Simulation summary

crystal	symmetry	method	result
Si2GeSn	R3m	MACE-MPA-0 (machine-learned potential)	conventional cell volume (hexagonal axes, 12 atoms) 296.0 Å³
L12 Ni3Si	-	OFR2	unit cell volume (4 atoms) 41.43 Å³